GGA-PBE predicts that V7B10P2 (P-6m2) has a cell volume (Z = 1) of 169.3 Å³.

r²SCAN gives BaSrY2F10 (C2/m) a unit cell volume of 573.8 Å³ and a number of formula units Z of 2.

r²SCAN gives PbGe2F6 (C2/m) a conventional cell volume of 302.4 Å³, a number of formula units Z of 2 and a volume per atom of 16.80 Å³.

GGA-PBEsol gives Ti6AuIn (Pm-3) a unit cell volume (8 atoms) of 133.0 Å³.

r²SCAN predicts that CaO2 (Cmce) has a cell volume V (12 atoms) of 150.6 Å³.

r2SCAN+SOC gives Pt2GaSi (P21/m) a conventional cell volume (Z = 2) of 123.6 Å³.

r²SCAN predicts that Sr2MgHg3 (Cm) has a cell volume (12 atoms) of 342.9 Å³ and a volume per atom of 28.57 Å³.

r2SCAN+D3(BJ)-ATM predicts that ZrVP (I4/mmm) has a unit-cell volume (Z = 4) of 183.3 Å³.

r²SCAN gives LaMgInSn (Pmmm) a volume of the conventional unit cell of 107.4 Å³ and a number of formula units Z of 1.

r2SCAN+rVV10 gives Y2GeI2 (P-3m1) a conventional cell volume of 163.0 Å³ and a number of formula units Z of 1.

GGA-PBEsol gives Y3Ga2SnGe (Cm) a unit cell volume (Z = 2) of 317.0 Å³ and a volume per atom of 22.65 Å³.

r2SCAN+rVV10 gives TiIrCoGe (I-4m2) a conventional cell volume (8 atoms) of 105.5 Å³.

r²SCAN gives HfTi2Al5 (I4/mmm) a cell volume V of 262.7 Å³, a number of formula units Z of 2 and a volume per atom of 16.42 Å³.

r²SCAN gives Y4GeSe3 (I4/mmm) a cell volume V of 390.1 Å³ and a number of atoms in the cell of 16.

r²SCAN gives In3YN4 (P21/m) a volume of the conventional unit cell of 210.5 Å³ and a number of formula units Z of 2.

r²SCAN predicts that ScFe6Ga6 (Immm) has a unit cell volume (Z = 2) of 359.8 Å³ and a volume per atom of 13.84 Å³.